According to r²SCAN, a neutral oxygen vacancy defect in copper(II) tungstate (P-1) (2i site at (0.16, 0.77, 0.8), O-rich conditions) has a defect formation energy of 3.3 eV.

According to SevenNet-l3i5 (machine-learned potential), a neutral tungsten vacancy defect (next to 4 Mo and 4 W) in W₄Mo₃ (C2/m) (molybdenum-rich, 28 atoms/cell) has a defect formation energy of 3.3 eV.

At the vdW-DF level, a neutral lanthanum vacancy defect (site 2 of 2) in La₃Rh₉P₂ (P-3m1) (28-site supercell, all Δμ = 0 relative to the elemental phases) (remark: doubtful: it includes the strain energy of another functional's geometry) shows a defect formation energy of 5.1 eV.

According to HSE06, a neutral phosphorus vacancy defect (site 2 of 2) in Al₇P₂As₃Sb₂ (R3m) (56-site supercell, all Δμ = 0 relative to the elemental phases) (remark: doubtful: it includes the strain energy of another functional's geometry) has a defect formation energy of 4.1 eV.

At the LDA level, a neutral P vacancy (next to 3 Ca and 4 Mg) in CaMg5P4 (P-3m1) (40-atom cell, from the pure elements) (remark: doubtful) shows a defect formation energy of 3.6 eV.

At the r²SCAN level, a neutral oxygen vacancy defect in SmMoO₄Cl (C2/m) (4i site at (0.46, 0, 0.21), O-rich conditions) shows a defect formation energy of 5.3 eV.

At the r²SCAN level, a neutral Al-on-In antisite in InAl3P2As2 (P3m1) (72-atom cell, from the pure elements) shows a defect formation energy of -0.8 eV.

At the r²SCAN level, a neutral cobalt vacancy defect in G-phase Zr₆Co₁₆Ge₇ (Wyckoff position 32f (0.12, 0.12, 0.12), in the Co-rich limit) shows a defect formation energy of 1.1 eV.